First-principles data

formula; space group; functional; CIELAB lightness L*; CIELAB a*; b* (CIELAB color); C*
Sc3MgC; P63/mmc; DFT-r2SCAN; 73; 0.00; 8; 8
hexagonal Ta2ZrB6; P6/mmm; DFT-r2SCAN; 83; 1; 13; 13
SrAl4; I4/mmm; DFT-r2SCAN; 82; 1; -5; 5
tetragonal AlPdRuTi; P4mm; DFT-r2SCAN; 75; 3; -2; 3
Sc3Pd4; R-3; DFT-r2SCAN; 71; 0.00; 1; 1
Sr4Rh; Cmce; r2SCAN+rVV10; 77; 1; 5; 5
cubic Ir3Ru; Pm-3m; DFT-r2SCAN; 89; 1; 0.00; 1
orthorhombic Zn6MgSc; Amm2; DFT-r2SCAN; 86; 0.00; 3; 3
tetragonal NbTiZr2O; P4/mmm; DFT-r2SCAN; 81; -2; 6; 6
orthorhombic CuV9; Cmmm; DFT-r2SCAN; 78; -1; 2; 2
monoclinic InIr2Ba2; C2/c; DFT-r2SCAN; 75; 1; 3; 3
orthorhombic IrZrGe2; Immm; DFT-r2SCAN; 76; 0.00; 1; 1
tetragonal In2AuBa4; I4/mmm; DFT-r2SCAN; 76; 4; 1; 4
orthorhombic Ru4Zr3Sc; Pmmm; DFT-r2SCAN; 76; 3; 3; 4
Ta2Sn; I4/mmm; DFT-r2SCAN; 77; 0.00; 2; 2
SrNi2BiSb; P21/m; DFT-r2SCAN; 66; 10; 2; 10
monoclinic AuAg4Mg; C2/m; DFT-r2SCAN; 94; 0.00; 14; 14
cubic ZnCo4Nb; F-43m; DFT-r2SCAN; 79; 4; -1; 4
cubic InFe4Sc; F-43m; DFT-r2SCAN; 78; 1; 6; 6
NbVNiRh; Pmmm; DFT-r2SCAN; 82; 3; 2; 3
tetragonal Ga3CuPd4Y2; P-4m2; DFT-r2SCAN; 81; 6; 16; 17
monoclinic Cu2Zr2P3; C2/m; DFT-r2SCAN; 74; 0.00; 1; 2
tetragonal GaZn2Ir4Ge; P4/mmm; DFT-r2SCAN; 74; 1; 0.00; 1
orthorhombic ScTe3; Cmcm; r2SCAN+rVV10; 76; 1; 1; 2